First-principles data

- Cs2SnSe2S (#12), neutral vacant Sn site, Sn-rich limit: r²SCAN+rVV10 change in total magnetic moment 0.0 μB
- CeHf3O8 (#1), neutral vacant Hf site, 1a site (0.48, 0.51, 0.95), Hf-rich conditions: r2SCAN change in total magnetic moment 0.0 μB
- YMo16O44 (#1), neutral vacant O site, 1a site (0.0, 0.53, 0.75), O-rich conditions: r²SCAN+U (remark: Another defect let the crystal relax to a form that is 6 meV per atom lower, so the crystal is unstable at 0 K, and these numbers are for the undistorted form) change in total magnetic moment 6 μB
- SrMgNiF6 (#163), neutral vacant F site, F-rich limit: r²SCAN+U change in total magnetic moment -1 μB
- GdFeO3-type BiMnO3, neutral vacant O site, 8d (0.21, 0.55, 0.67), O-rich chemical potentials: r²SCAN+U change in total magnetic moment 2 μB
- PbSnTe2 (#166), neutral vacant Te site, Te-rich limit: r²SCAN+rVV10 change in total magnetic moment 0.0 μB
- CoMoTeO6 (#18), neutral vacant Mo site, Mo-rich limit: r²SCAN+U+rVV10 change in total magnetic moment 0.0 μB
- La3Mn2Sb3O14 (R-3m), neutral Sb vacancy, Sb-rich: r²SCAN+U change in total magnetic moment 5 μB
- LaCrO4 (P21/c), neutral La vacancy, La-rich: r²SCAN+U change in total magnetic moment -3 μB
- chalcopyrite-type ZnSiP2, neutral vacant Si site, Si-rich limit: r2SCAN (remark: ends as P on Si's site beside a vacancy of P) change in total magnetic moment 0.0 μB
- NiAs-type MoN, neutral vacant N site, N-rich limit: r2SCAN (remark: Another defect let the crystal relax to a form that is 27 meV per atom lower, so the crystal is unstable at 0 K, and these numbers are for the undistorted form) change in total magnetic moment 0.0 μB